Compound & Space group & Functional & Remark & Compression modulus [GPa] \\
\hline
tetragonal B2BeSi & I41/amd & DFT-r2SCAN & - & 172 \\
rhombohedral scandium indium aluminum nitride ScIn3AlN5 & R3m & DFT-PBEsol & - & 147 \\
monoclinic cesium lithium magnesium sulfide CsLiMgS2 & C2/m & MACE-MPA-0 (machine-learned potential) & - & 23 \\
tetragonal intermetallic In4PbBi3 & I4/mcm & r2SCAN+rVV10 & - & 46 \\
orthorhombic intermetallic Mo2CuRh & Pmm2 & DFT-PBEsol & - & 263 \\
rhombohedral intermetallic ZrTaMn3Ni & R3m & DFT-r2SCAN & - & 133 \\
double perovskite DyO6SbSr2 & - & DFT-r2SCAN & - & 147 \\
orthorhombic hafnium zinc oxide Hf2ZnO & Cmcm & SevenNet-l3i5 (machine-learned potential) & doubtful: it relaxed to a cell whose proportions differ from the given one's by over 8% & 124 \\
orthorhombic yttrium zinc sulfide Y2ZnS4 & Pnma & DFT-r2SCAN & - & 70 \\
orthorhombic scandium nickel silicide Sc5Ni4Si6 & Immm & DFT-PBEsol & - & 135 \\
monoclinic Bi3Cs3SSe3Te2 & Cm & PET-OMat-S (machine-learned potential) & - & 27 \\
monoclinic Ag2SiTe3 & Cc & DFT-r2SCAN & - & 43 \\
monoclinic niobium nickel telluride NbNi2Te3 & P21/m & r2SCAN+rVV10 & - & 38 \\
C14 Ni3SiTi2 & - & DFT-r2SCAN & - & 198 \\
cubic intermetallic Dy4NiIn & F-43m & DFT-r2SCAN & - & 62 \\
monoclinic potassium tin selenide K2Sn2Se5 & C2/c & r2SCAN+rVV10 & - & 26 \\